First-principles data

According to DFT-HSE06, the (112̄0) surface plane of MgLu₂TiO₆ in R3̄ (8.1 Å thin film) has a mean distance to the nearest neighbour of 1.980 Å, a distance between the film's outermost nuclei of 7.251 Å and a shortest distance between two atoms of 1.820 Å.
According to DFT-r2SCAN, SrLaCo₂N₂ in P4̄m2 (at the lattice parameters of SrLaRh₂N₂) has a mean distance to the nearest neighbour of 2.162 Å and a mean distance from the Co site to its 2 nearest neighbours of 1.898 Å.
According to r²SCAN+D3(BJ), TaMo₃S₇Te in P3m1 (under +6.75% shear between [112̄0] and [11̄00]) has a mean distance to the nearest neighbour of 2.420 Å, a shortest distance from Mo to its first shell of neighbours of 2.369 Å and a longest distance from Mo to its first shell of neighbours of 2.452 Å.
At the DFT-r2SCAN level, Ga₂AlBN₄ in P4̄2m (under +1.5% shear between [100] and [001]) shows a mean distance to the nearest neighbour of 1.744 Å, a shortest distance from B to its first shell of neighbours of 1.638 Å and a longest distance from B to its first shell of neighbours of 1.654 Å.
At the DFT-r2SCAN level, KLuO₂ in P6₃/mmc (at the lattice parameters of KYO₂) shows a mean distance to the nearest neighbour of 2.418 Å and a mean distance from the Lu site to its 6 nearest neighbours of 2.286 Å.
At the r²SCAN+rVV10 level, Sn2Ge3SeTe4 in R3m (-2.4% biaxial strain in the (11-20) plane, other dimensions held) shows a mean distance to the nearest neighbour of 2.839 Å, a shortest distance from Sn to its first shell of neighbours of 2.803 Å and a longest distance from Sn to its first shell of neighbours of 3.176 Å.
At the DFT-r2SCAN level, CsMg₂Pb₂As₃ in Pmmm (at the lattice parameters of CsMg₂Cd₂As₃) shows a mean distance to the nearest neighbour of 2.894 Å and a mean distance from the Pb site to its 4 nearest neighbours of 2.846 Å.
At the DFT-r2SCAN level, the (110) surface plane of B2 AgCd (14.1 Å thin film) shows a mean distance to the nearest neighbour of 2.915 Å, a distance between the film's outermost nuclei of 12.45 Å and a shortest distance between two atoms of 2.906 Å.
At the DFT-r2SCAN level, the (100) surface plane of Co₆Pd in I4/mmm (3.8 Å thin film) shows a mean distance to the nearest neighbour of 2.310 Å, a distance between the film's outermost nuclei of 3.584 Å and a shortest distance between two atoms of 2.163 Å.
At the DFT-r2SCAN level, ZrMo2SiC4 in P3m1 (+1% biaxial strain in the (11-20) plane, other dimensions held) shows a mean distance to the nearest neighbour of 1.996 Å, a shortest distance from Zr to its first shell of neighbours of 2.149 Å and a longest distance from Zr to its first shell of neighbours of 2.385 Å.
According to DFT-PBEsol, HgMg₃STe₃ in C2 (at the lattice parameters of HgMn₃STe₃) has a mean distance to the nearest neighbour of 2.542 Å and a mean distance from the Mg site to its first shell of neighbours of 2.563 Å.
According to DFT-r2SCAN, the (110) surface plane of Tl₂S₂Te in Cmc2₁ (5.9 Å thin film) has a mean distance to the nearest neighbour of 2.631 Å, a distance between the film's outermost nuclei of 5.668 Å and a shortest distance between two atoms of 2.387 Å.
At the DFT-r2SCAN level, the (112̄0) surface plane of InAl₂NAs₂ in P3m1 (3.9 Å thin film) shows a mean distance to the nearest neighbour of 2.160 Å, a distance between the film's outermost nuclei of 2.856 Å and a shortest distance between two atoms of 1.763 Å.
At the DFT-r2SCAN level, Sn₂Pb₂GeSTe₄ in Imm2 (+1% biaxial (001) strain at constant perpendicular cell length) shows a mean distance to the nearest neighbour of 2.904 Å, a shortest distance from Te to its first shell of neighbours of 2.992 Å and a longest distance from Te to its first shell of neighbours of 3.485 Å.
According to DFT-r2SCAN, Mg₂Y₃Sn in P3̄m1 (+2.4% biaxial (0001) strain at constant perpendicular cell length) has a mean distance to the nearest neighbour of 3.205 Å, a shortest distance from Y to its first shell of neighbours of 3.173 Å and a longest distance from Y to its first shell of neighbours of 3.862 Å.
According to DFT-r2SCAN, MgMn₃SeSTe₂ in Pm (at the lattice parameters of MgCd₃SeSTe₂) has a mean distance to the nearest neighbour of 2.630 Å and a mean distance from the Mn site to its 4 nearest neighbours of 2.702 Å.